crystal	space group	method	result
Ti₄Ni₃Ag₅Al₄	P4̄3m	r2SCAN+rVV10	volume of the unit cell 236.9 Å³; number of atoms in the cell 16
Y4CI5	C2/m	r2SCAN+rVV10	unit cell volume 607.8 Å³; number of atoms in the cell 20
CuScP2Se6	R3	rVV10	cell volume V (hexagonal axes) 751.2 Å³; number of formula units Z 3
CTi2	P-3m1	GFN1-xTB (tight binding)	volume of the unit cell (3 atoms) 38.05 Å³
La₅Sn₂Ge	Pbam	r2SCAN+rVV10	volume of the conventional unit cell 527.8 Å³; number of atoms in the cell 16; volume per atom 32.99 Å³
BaSrHf2O6	P4/mmm	PBEsol	cell volume 140.4 Å³; number of formula units Z 1; volume per atom 14.04 Å³
Mg₃ReH₇	P6₃/mmc	PBEsol	cell volume (22 atoms) 210.3 Å³
copper aluminium ditelluride	Pna2₁	r2SCAN	unit cell volume 438.6 Å³; number of atoms in the cell 16; volume per atom 27.41 Å³